First-principles data

We ran PET-OMat-S (machine-learned potential) on rhombohedral ZrTiV$_3$Ir (space group R3m) and found that its unit-cell volume (hexagonal axes, 18 atoms) is 285.2 Å³.

When monoclinic CoNiGeSi (space group P2$_1$) is calculated with PET-OMat-S (machine-learned potential), the unit-cell volume (Z = 2) is 95.40 Å³ and the volume per atom is 11.92 Å³.

We ran PBE on tetragonal Mo$_2$CrB$_2$ (space group P4/mbm) and found that its unit-cell volume (10 atoms) is 105.9 Å³.

We ran rev-vdW-DF2 on ScIn2Te4 (space group R-3m) and found that its unit-cell volume (hexagonal axes) is 718.2 Å³ and its number of atoms in the cell is 21.

We ran r²SCAN+rVV10 on rhombohedral Na$_4$MnSc$_3$Te$_8$ (space group R-3m) and found that its unit-cell volume (hexagonal axes, Z = 3) is 1346 Å³.

We ran HSE06 on CdZnIn4O8 (space group R3m) and found that its unit-cell volume (hexagonal axes) is 556.0 Å³ and its number of formula units Z is 3.

We ran PET-OMAD-S (machine-learned potential) on monoclinic Ag$_2$CdSnSe$_4$ (space group Pm) and found that its unit-cell volume (8 atoms) is 218.7 Å³.

We ran MACE-MPA-0 (machine-learned potential) on rhombohedral Zn$_3$Al$_3$Ga$_2$ (space group R-3m) and found that its unit-cell volume (hexagonal axes) is 396.2 Å³ and its number of formula units Z is 3.

We ran PBEsol on orthorhombic Zr$_3$Ga$_3$Al$_2$ (space group Pmmm) and found that its unit-cell volume is 142.0 Å³, its number of formula units Z is 1 and its volume per atom is 17.74 Å³.

When V3BC2 (space group Cmcm) is calculated with r2SCAN, the unit-cell volume (24 atoms) is 216.5 Å³ and the volume per atom is 9.020 Å³.

When hcp In (space group P6$_3$/mmc) is calculated with r2SCAN, the unit-cell volume (2 atoms) is 52.87 Å³ and the volume per atom is 26.43 Å³.

When Na2TaNbO6 (space group P4/mmm) is calculated with PET-OMat-S (machine-learned potential), the unit-cell volume is 127.4 Å³ and the number of formula units Z is 1.

When Ti2Si (space group P4/nmm) is calculated with LDA, the unit-cell volume is 89.20 Å³, the number of atoms in the cell is 6 and the volume per atom is 14.87 Å³.

We ran r2SCAN on Hf3Fe (space group Immm) and found that its unit-cell volume is 152.2 Å³ and its number of formula units Z is 2.

When rhombohedral CdZnSeS (space group R3m) is calculated with PBEsol, the unit-cell volume (hexagonal axes) is 282.0 Å³ and the number of formula units Z is 3.

We ran PBEsol on tetragonal InAl$_5$ (space group P4/mmm) and found that its unit-cell volume (6 atoms) is 106.6 Å³.

When monoclinic Pb$_6$Sn$_4$Se$_3$STe$_6$ (space group C2) is calculated with MACE-MPA-0 (machine-learned potential), the unit-cell volume is 1285 Å³ and the number of formula units Z is 2.

When monoclinic AlScGa$_6$N$_8$ (space group C2/m) is calculated with GFN1-xTB (tight binding), the unit-cell volume is 337.3 Å³ and the number of formula units Z is 2.

We ran r2SCAN on cubic ordered Hf$_{0.5}$Ti$_{0.5}$Mn (space group Fm-3m) and found that its unit-cell volume (16 atoms) is 260.5 Å³ and its volume per atom is 16.28 Å³.

When tetragonal BaCoNiGe$_2$ (space group I-4m2) is calculated with r2SCAN, the unit-cell volume (Z = 2) is 202.7 Å³.

When triclinic Fe$_4$Co$_6$Ni$_5$Pd (space group P1) is calculated with PBEsol, the unit-cell volume is 174.5 Å³, the number of atoms in the cell is 16 and the volume per atom is 10.91 Å³.

We ran r2SCAN on orthorhombic ordered SrSe$_{0.25}$Te$_{0.25}$S$_{0.5}$ (space group Cmmm) and found that its unit-cell volume (16 atoms) is 496.2 Å³ and its volume per atom is 31.01 Å³.

We ran r2SCAN on orthorhombic GdY$_2$As$_2$ (space group Immm) and found that its unit-cell volume is 282.5 Å³ and its number of formula units Z is 2.

When orthorhombic Pa$_2$CS$_3$ (space group Pccm) is calculated with r²SCAN+rVV10, the unit-cell volume is 231.5 Å³, the number of atoms in the cell is 12 and the volume per atom is 19.29 Å³.